Calculated properties

1. Zr5Ag (P4/mmm): r2SCAN meta-GGA cell volume V 133.3 Å³, number of formula units Z 1
2. SnCu₃BiS₄ (Pbca, no. 61): r2SCAN+rVV10 cell volume V 1408 Å³, number of formula units Z 8
3. NiPdPtCo (Cmmm, no. 65): EAM (force field) unit cell volume 206.4 Å³, number of formula units Z 4, volume per atom 12.90 Å³
4. In₂SrAs₂ (P6₃/mmc, no. 194): DFT-LDA unit-cell volume (Z = 2) 272.8 Å³, volume per atom 27.28 Å³
5. NiPdSi₂ (P2₁/m, no. 11): DFT-LDA conventional cell volume (8 atoms) 103.5 Å³
6. hollandite-type manganese(IV) oxide: r2SCAN+U conventional cell volume 270.2 Å³, number of formula units Z 8
7. LaY2P3 (P-3m1): r2SCAN meta-GGA unit cell volume (6 atoms) 147.3 Å³
8. TiZrCa₂O₆ (R3, no. 146): r2SCAN meta-GGA conventional cell volume (hexagonal axes) 385.8 Å³, number of formula units Z 3
9. Cd₈Ni₄Na (I4/mmm, no. 139): r2SCAN meta-GGA volume of the unit cell (26 atoms) 461.8 Å³, volume per atom 17.76 Å³
10. SnZnNa₂SeS₃ (Cm, no. 8): DFT (PBEsol) volume of the conventional unit cell (Z = 2) 405.7 Å³
11. Nb₂S₅ (I4/mmm, no. 139): MACE-MPA-0 (machine-learned potential) unit cell volume (Z = 2) 493.9 Å³
12. SnAl₂Fe₃ (P3̄m1, no. 164): DFT (PBEsol) cell volume 75.05 Å³, number of atoms in the cell 6
13. AgTlSe₂ (P3̄1m, no. 162): PBE0 unit-cell volume (24 atoms) 1033 Å³
14. IrNaTe₂ (P6₃/mmc, no. 194): PET-OMat-S (machine-learned potential) unit cell volume 212.4 Å³, number of atoms in the cell 8
15. cadmium germanium diphosphide chalcopyrite: r2SCANh volume of the unit cell 357.1 Å³, number of atoms in the cell 16, volume per atom 22.32 Å³
16. MgAuZn2Se4 (I-42m): DFT (PBEsol) unit cell volume (16 atoms) 381.2 Å³
17. CoCs₃Cl₅ (Pnma, no. 62): r2SCAN+U+rVV10 unit cell volume (Z = 4) 1207 Å³
18. Li2Mg2Si5O13 (P-1): r2SCAN meta-GGA unit cell volume (44 atoms) 495.9 Å³
19. Ni₃CoMo₂Si₃ (Pnma, no. 62): r2SCAN meta-GGA volume of the unit cell 439.2 Å³, number of formula units Z 4
20. rock-salt titanium mononitride (Fm3̄m, no. 225): DFT-LDA cell volume V (Z = 4) 72.73 Å³
21. Cd₂HgSTe₂ (P3m1, no. 156): PET-OMat-S (machine-learned potential) cell volume V (6 atoms) 197.8 Å³
22. Ti4InO3 (P63/mmc): GFN1-xTB (tight binding) (remark: doubtful: it relaxed to a cell whose proportions differ from the given one's by over 8%) unit cell volume 160.0 Å³, number of atoms in the cell 16
23. silver aluminum diselenide (AgAlSe₂) (P4₂/m, no. 84): r2SCAN+rVV10 unit-cell volume (8 atoms) 225.6 Å³
24. VTi₂C₂ (R3̄m, no. 166): HSE06 hybrid DFT cell volume V (hexagonal axes, Z = 3) 168.0 Å³, volume per atom 11.20 Å³